Calculated properties

r2SCAN meta-GGA run on GeSiO4 (space group C2221) finished: conventional cell volume (24 atoms) = 343.9 Å³, volume per atom = 14.33 Å³
SevenNet-l3i5 (machine-learned potential) run on Zn3CdTe4 (space group Amm2, orthorhombic) finished: conventional cell volume = 525.9 Å³, number of formula units Z = 2